Calculated properties

## Li$_4$SrP$_2$ (R-3m, #166)
hybrid DFT (HSE06) results
volume per atom: 17.6 Å³ per atom

## wurtzite ZnO (P63mc), Li on Zn's site next to Sn on Zn's site
hybrid DFT (HSE06) results
remark: shallow levels aren't counted
only stable defect charge: 1 e

## FeI2 (P-3m1)
r2SCAN+D4 results
remark: in its own antiferromagnetic order
net spin moment: 0.00 μB per atom

## MgB$_{12}$C$_2$ (C2/c, #15), absolute temperature 300 K
DFT (r2SCAN) results
median mean free path of heat-carrying phonons: 130 nm
median heat-carrier speed: 7.7 km s⁻¹
median heat-carrier lifetime: 18 ps

## C$_{16}$H$_8$I$_2$N$_2$O$_2$ (P2$_1$/c, #14)
r2SCAN+rVV10 results
ΔE$_{hull}$: 294 meV/atom
energy of cohesion: 5.39 eV atom⁻¹
ρ$_{calc}$: 2.43 g/cm³
heat of formation with spin-orbit effects included: -0.043 eV atom⁻¹

## ordered Hg$_{0.25}$Cd$_{0.75}$S (P-43m, #215), In-for-Cd substitution
DD-RSH-CAM results
(+/0) donor level above the valence band: 2.10 eV
(+/0) donor level below the conduction band: 0.01 eV

## cobalt monogermanide (CoGe) (Pnma, #62)
DFT (PBEsol) results
volume per atom: 12.7 Å³ per atom

## Cs$_2$LiNbS$_4$ (P-1, #2), conduction electrons
HSE06 + spin-orbit coupling results
thermoelectric power at 900 K and a carrier density of 1e+18 cm⁻³: -756 μV/K
thermoelectric power at 900 K and a carrier density of 1e+19 cm⁻³: -557 μV/K
thermoelectric power at 900 K and a carrier density of 1e+20 cm⁻³: -360 μV/K
thermoelectric power at 900 K and a carrier density of 1e+21 cm⁻³: -168 μV/K

## Rb$_3$TaCl$_2$F$_6$ (C2/m, #12)
r2SCAN shifted to the HSE06 gap results
long-wavelength index of refraction: 1.47
optical permittivity ε$_{opt}$: 2.15
real refractive index (589 nm): 1.48
birefringence Δn at long wavelengths: 0.008
birefringence at 589 nm: 0.009
Abbe number (ν$_d$): 57

## BaCuScTe$_3$ (Cmcm, #63)
HSE06 + spin-orbit coupling results
ratio of electrical conductivity to relaxation time at room temperature without doping: 1e-05 ×10¹⁸ per Ω m s
ratio of electrical conductivity to relaxation time at 600 K without doping: 0.0089 ×10¹⁸ per Ω m s
ratio of electrical conductivity to relaxation time at 900 K without doping: 0.11 ×10¹⁸ per Ω m s

## monoclinic aluminum orthoniobate (C2/m, #12)
DFT (r2SCAN) results
volume per atom: 11.8 Å³ per atom

## Sr$_2$MgAsP (Cmc2$_1$, #36), hole-type charge carriers
HSE06 + spin-orbit coupling results
thermoelectric power at room temperature and a carrier density of 1e+18 cm⁻³: 467 μV/K
thermoelectric power at room temperature and a carrier density of 1e+19 cm⁻³: 273 μV/K
thermoelectric power at room temperature and a carrier density of 1e+20 cm⁻³: 114 μV/K
thermoelectric power at room temperature and a carrier density of 1e+21 cm⁻³: 42 μV/K

## Cs$_2$VI$_5$Br (I4mm, #107)
hybrid DFT (HSE06) results
net spin moment: 0.11 μB per atom

## ScZr3Co8 (R3m)
DFT (r2SCAN) results
relative change in magnetic moment per unit volumetric strain, (dM/M)/(dV/V): 1.76
bulk modulus (K): 159 GPa

## Hf2TiAs3 (P-3m1)
DFT (r2SCAN) results
5d-projected electron count per Hf site in the occupied bands: 3.0
3d-projected electron count per Ti site in the occupied bands: 2.9
occupied Ti 3d band center relative to the Fermi level: -2.42 eV
4s-projected electron count per As site in the occupied bands: 1.5
occupied As 4s band center relative to the Fermi level: -12.20 eV
4p-projected electron count per As site in the occupied bands: 3.9

## La$_6$Bi$_2$TeSe$_3$ (C2/m, #12)
r2SCAN+rVV10 results
G: 34.7 GPa
E-modulus: 88.3 GPa
negative ratio of transverse to axial strain: 0.27
ρ$_{calc}$: 7.06 g/cm³
bulk modulus (K): 64.6 GPa
universal anisotropy: 2.2